Simulation summary

| Crystal | Functional | Interfacial energy [J/m²] |
|---|---|---|
| AlSb(110)/ScSi interface | r²SCAN | 0.74 |
| ZnO(0001)/TiGa3 interface | r²SCAN | -2.28 |
| LaPd5 on AlGaN2(10-10) | r²SCAN | 1.00 |
| InAlP2(110)/RhSn2 interface | r²SCAN | 0.91 |
| Nb3Ga2 on c-BN(001) | r²SCAN | 4.14 |
| Ga2AsP(110)/Y interface | r²SCAN | -3.77 |
| AlGaN2(10-10)/Nb2AlC interface | r²SCAN | -0.20 |
| Ga2AsSb(110)/MoSi2 interface | r²SCAN | 1.62 |
| AlAs(001)/Ho interface | r²SCAN | -2.11 |
| c-BN(110)/WSi2 interface | r²SCAN | 4.41 |
| InAlAs2(110)/Zn interface | r²SCAN | 0.66 |
| c-BN(001)/In interface | r²SCAN | 4.66 |
| Si(111)/Hf3Ge2 interface | r²SCAN | 0.40 |
| TiNi3 on ZnO(0001) | r²SCAN | -0.16 |
| TaB on O-terminated diamond(001) | r²SCAN | -3.10 |
| InAlAs2(001)/ZrC interface | r²SCAN | 0.32 |
| SiGe(100)/Cr3Si interface | r²SCAN | 2.16 |
| Si(111)/Lu3Si5 interface, with B segregated at the interface | r²SCAN | 0.45 |
| GaN(000-1)/LaZn5 interface | r²SCAN | 1.04 |
| ZnO(0001)/HfCo2 interface | r²SCAN | -2.57 |
| diamond(100)/La3In interface | r²SCAN | 2.08 |
| MoPt2Si3 on InP(110) | r²SCAN | 1.01 |
| AlGaAs2(001)/V interface | r²SCAN | 0.435 |
| AlAs(001)/WIr3 interface | r²SCAN | 0.90 |
| GaN(0001)/LaSe interface | r²SCAN | 1.04 |
| AlAs(001)/PtSn interface | r²SCAN | 0.69 |
| InAlAs2(110)/TaC interface | r²SCAN | 1.41 |
| Si(110)/CoSi2 interface, with C segregated at the interface | r²SCAN | 1.29 |
| O-terminated diamond(100)/RhSi interface | r²SCAN | -0.77 |
| Ti3Ga on BeTe(001) | r²SCAN | 0.66 |
| PdSn on CdTe(001) | r²SCAN | 0.68 |
| AlSb(001)/NiSi interface | r²SCAN | 1.23 |